BaAlBO3F2 (P-62c) by DFT (r2SCAN) => density ρ 4.47 g/cm3, decomposition energy ΔEd (compound minus competing phases) -22 meV/atom, cohesive energy per atom 6.21 eV/atom
GaMgHo (P-62m) by DFT (r2SCAN) => density ρ 6.52 g/cm3, decomposition energy ΔEd (compound minus competing phases) -50 meV/atom, density of states at the Fermi level 0.11 per eV per atom
Be7PtIr4 (P4/mmm) by DFT (PBE) => density ρ 13.39 g/cm3, decomposition energy ΔEd (compound minus competing phases) -39 meV/atom, cohesive energy per atom 5.69 eV/atom, density of states at the Fermi level 0.28 per eV per atom
Lu2Ba3O6 (I4/mmm) by DFT (r2SCAN) => density ρ 7.20 g/cm3, decomposition energy ΔEd (compound minus competing phases) 16 meV/atom, cohesive energy per atom 6.16 eV/atom
VMnLi2O4 (P2/m) by r2SCAN+U => density ρ 4.10 g/cm3, decomposition energy ΔEd (compound minus competing phases) 74 meV/atom
U2CaO6 (Immm) by DFT (r2SCAN) => density ρ 8.80 g/cm3, cohesive energy per atom 6.90 eV/atom
trigonal Bi2Ge2Te5 by r2SCAN+rVV10 => density ρ 7.13 g/cm3, decomposition energy ΔEd (compound minus competing phases) 37 meV/atom, cohesive energy per atom 3.01 eV/atom; vs measured: density = 7.28 g/cm³ (trigonal, 87 K, from X-ray cell)
ZnLuPO (P4/nmm) by DFT (r2SCAN) => density ρ 7.60 g/cm3, decomposition energy ΔEd (compound minus competing phases) 47 meV/atom, cohesive energy per atom 4.99 eV/atom
Pb2Th6C (I4/mmm) by r2SCAN+rVV10 => density ρ 12.05 g/cm3, cohesive energy per atom 6.08 eV/atom, density of states at the Fermi level 1.092 per eV per atom
EuPtSn (Pnma) by DFT (r2SCAN) => density ρ 11.05 g/cm3, density of states at the Fermi level 0.78 per eV per atom
CoAsS (P213) by DFT (PBE) => density ρ 6.34 g/cm3, decomposition energy ΔEd (compound minus competing phases) -79 meV/atom, cohesive energy per atom 4.14 eV/atom; vs measured: density = 6.4 g/cm³ (cobaltite)
Lu2RbF7 (Cmmm) by DFT (r2SCAN) => density ρ 6.32 g/cm3, decomposition energy ΔEd (compound minus competing phases) 48 meV/atom, cohesive energy per atom 5.66 eV/atom
C3H4N2I (P-1) by r2SCAN+D4 => density ρ 2.37 g/cm3, decomposition energy ΔEd (compound minus competing phases) 277 meV/atom
As (Pm-3m) by DFT (r2SCAN) => density ρ 6.28 g/cm3, decomposition energy ΔEd (compound minus competing phases) 166 meV/atom, cohesive energy per atom 2.71 eV/atom, density of states at the Fermi level 0.39 per eV per atom; vs measured: As (A7, R-3m): density = 5.72 g/cm³ (298 K); As (R-3m): cohesive energy = 2.96 eV per atom (0 K)
Cu3TlS8 (R-3) by r2SCAN+rVV10 => density ρ 5.15 g/cm3, decomposition energy ΔEd (compound minus competing phases) 39 meV/atom, cohesive energy per atom 3.46 eV/atom, density of states at the Fermi level 0.30 per eV per atom
ZnPt2MgH (P4/mmm) by DFT (PBE) => density ρ 12.21 g/cm3, decomposition energy ΔEd (compound minus competing phases) 50 meV/atom, cohesive energy per atom 3.71 eV/atom, density of states at the Fermi level 0.31 per eV per atom